DFT results

When a HfNBr/MoS2 heterobilayer is calculated with HSE06 with r2SCAN's spin-orbit shift, the computed bandgap of MoS2 is 2.074 eV and the computed bandgap of HfNBr is 2.972 eV.